First-principles data

[r2SCAN+rVV10] Mo4SiSe8 (space group No. 216): ρ = 6.61 g/cm3, energy relative to the most stable decomposition products = 68 meV per atom, energy of cohesion = 4.51 eV atom⁻¹